Simulation summary

[r2SCAN] NiAgAu in P4/nmm: net moment = 0.22 μB per atom
[PBEsol+D3(BJ)] Ga3PAs2, (010) film, about 10 Å thick ({10-10} on the underlying hexagonal axes): electron affinity = 3.85 eV
[r2SCAN] Nb-Fe-Ir compound Nb2Fe3Ir in R-3m, rhombohedral: states at the Fermi level per eV per atom of its element (Nb 4d) = 1.26, states at the Fermi level per eV per atom of its element (Fe 3d) = 0.71, states at the Fermi level per eV per atom of its element (Ir 5d) = 0.61
[PBEsol] lead tin beryllium telluride (Pb3SnBeTe5) in R3m, rhombohedral: volume = 30.1 Å³ per atom